Calculated properties

Formula; Symmetry; Method; Refraction index; Optical anisotropy Δn
NaLiMg2AlP3O12; Iba2; r2SCAN, of the electrons alone, at long wavelengths; 1.646; 0.008